Calculated properties

Pb7Se3Te4 (R-3m, No. 166), R-3m order with 43% unlike pairs / r²SCAN / energy relative to the ordered R3m structure: -0.446 meV per atom